Simulation summary

C15 HfV2 (Fd-3m, No. 227); HSEsol; Debye temperature 339 K [experiment: Debye temperature 187 K (Laves phase, calorimetric)]
Ba4Ag3Ge20 (Pm-3n, No. 223); r2SCANh (remark: perhaps far from converged in the k-mesh); Debye temperature 245 K [experiment: Debye temperature 231 K (type-I clathrate, diffraction, powder XRD ADPs)]
ThCr2Si2-type LaPd2As2; HSEsol; Debye temperature 302 K [experiment: Debye temperature 261 K (ThCr2Si2 type, collapsed tetragonal, calorimetric)]